When TaSeBr in No. 12 is calculated with r²SCAN+rVV10, the absorption cross section per unit volume of a small sphere in water from 400 to 700 nm is 6.0 μm²/μm³ and the absorption cross section per unit volume of a small sphere in water from 700 to 1350 nm is 7.0 μm²/μm³.
We ran DFT (r2SCAN) on UAsS in No. 129 and found that its unscreened Drude plasma frequency ħω_p is 4.13 eV, its minimum unscreened plasma energy over polarizations is 0.76 eV, its lowest plasmon frequency is 17.97 eV, its solar absorptivity of the opaque material is 50 % and its hyperbolic spectral bandwidth Δ(ħω) is 0.26 eV.